DFT results

Q: What does r2SCAN meta-GGA give for Ga2Ta3 (P4/mbm)?
A: The E_f is -0.36 eV/atom.

Q: What does MACE-MPA-0 (machine-learned potential) give for Ru6Hf2C (Fm-3m)?
A: The frequency of the lowest Γ-point optical mode (negative values denote imaginary frequencies) is 66.95 cm^-1.

Q: What does r2SCAN+rVV10 give for GaCl2F (Pnna)?
A: The occupation n_2p per F atom is 5.5 and the occupied F 2p band center relative to the valence band maximum is -4.40 eV.

Q: What does r2SCAN with HSE06 band edges give for interstitial oxygen (O_i) in Al7Sr6O16F (I-42d) (at the chemical potential limit most favorable to the defect)?
A: The energy of formation for net charge +1 with the electron chemical potential at the VBM is 1.11 eV, the energy of formation for net charge 0 with the electron chemical potential at the VBM is 1.81 eV and the energy of formation for net charge -2 with the electron chemical potential at the VBM is 7.87 eV.